Crystal & Space group & Functional & Remark & Energy of formation [eV/atom] & lab value \\
\hline
Sc2Ni2Te & P-6m2 & PBEsol & - & -0.68 & - \\
PuPb$_{2}$Cl$_{8}$ & C2/m & r2SCAN+rVV10 & - & -1.73 & - \\
Na2SnO3 & C2/m & r2SCAN & - & -1.93 & Na2SnO3 (phase not stated): formation enthalpy = -276 kcal/mol (298 K) \\
Au$_{5}$PtPd$_{4}$ & P$\bar{1}$ & r2SCAN & - & -0.07 & - \\
InB4P4Sb & Imm2 & PBEsol & - & 0.01 & - \\
KMnS$_{2}$O$_{8}$ & P$\bar{1}$ & r2SCAN+U & - & -1.84 & - \\
Bi$_{3}$Sc$_{4}$ & I$\bar{4}$3d & r2SCAN+rVV10 & - & -0.77 & - \\
IrNi$_{2}$Fe$_{2}$ & C2/m & r2SCAN & - & -0.10 & - \\
HgBe4TeSe3 & P3m1 & r2SCAN & - & -0.65 & - \\
Au$_{3}$HfSc$_{2}$ & Cmmm & r2SCAN & - & -0.71 & - \\
MgAl2O4 & Cmce & LAK & doubtful: it includes the strain energy of another functional's geometry & -3.18 & MgAl2O4 (spinel, Fd-3m): formation enthalpy = -2300.3 kJ/mol, or -3.4059 eV/atom (298 K, assessed for consistency with phase equilibria) \\
SnAuTi$_{6}$ & Pm$\bar{3}$ & r2SCAN & - & -0.36 & - \\